DFT results

Formula	Space group	Theory	Young's modulus [GPa]
Fe3Al2Si	P-3m1	r2SCAN	243